Simulation summary

Crystal	Symmetry	Functional	Result
O3Re	P6/mmm	r2SCAN	unit cell volume (4 atoms) 41.06 Å³
Y2ZnAs2Se	P3m1	r²SCAN+rVV10	unit cell volume 1716 Å³; number of atoms in the cell 72
MnNi2Rh	P4/mmm	r2SCAN	unit cell volume 48.52 Å³; number of atoms in the cell 4
BiIn6Mg	C2/m	r2SCAN	unit cell volume (Z = 2) 459.0 Å³
Sc4AgZn2Ga	R-3m	r2SCAN	unit cell volume (hexagonal axes, Z = 3) 453.8 Å³
CuW2O6	Fm-3m	PET-OMAD-S (machine-learned potential)	unit cell volume 450.2 Å³; number of formula units Z 4
LiS4Se3SiSm3	P6_3	HSE06	unit cell volume (24 atoms) 527.8 Å³
GaI5Rb4	I4	PBEsol	unit cell volume (20 atoms) 912.9 Å³
BaHf3Se8Sr	Cm	PBEsol	unit cell volume (26 atoms) 750.9 Å³; volume per atom 28.88 Å³
Ba2MnO3	C2/c	HSE06	unit cell volume 853.4 Å³; number of atoms in the cell 48
Li2O6SbTa	C2/m	PET-OMat-S (machine-learned potential)	unit cell volume (Z = 4) 498.7 Å³
LaEuPd6Au4	Immm	r2SCAN	unit cell volume (24 atoms) 465.9 Å³
AgAsS2	C2/c	r²SCAN+rVV10	unit cell volume (16 atoms) 321.0 Å³; volume per atom 20.06 Å³
As3BIn4Sb2	Cm	r2SCAN	unit cell volume (20 atoms) 547.5 Å³
half-Heusler CoSbTi	F-43m	optB88-vdW	unit cell volume 204.0 Å³; number of atoms in the cell 12
O5SnW	I4mm	LDA	unit cell volume 259.5 Å³; number of formula units Z 2; volume per atom 18.54 Å³
LiIn5I6	C2/m	r²SCAN+rVV10	unit cell volume (24 atoms) 868.3 Å³
O3SSn4	R3	r²SCAN+rVV10	unit cell volume (hexagonal axes, 24 atoms) 490.3 Å³
Be3Ni	Fm-3m	r2SCAN	unit cell volume 133.6 Å³; number of formula units Z 4
ν-BDyO3	-	r2SCAN	unit cell volume 220.6 Å³; number of atoms in the cell 20
HgY	Pm-3m	r2SCAN	unit cell volume (Z = 1) 50.92 Å³
RuInAs2	Cmmm	r²SCAN+rVV10	unit cell volume 155.9 Å³; number of formula units Z 2
In3GaBi2	Pmc21	r²SCAN+rVV10	unit cell volume 330.7 Å³; number of formula units Z 2; volume per atom 27.56 Å³
Co3Pd3Pt2	Cmmm	r2SCAN	unit cell volume (Z = 2) 221.0 Å³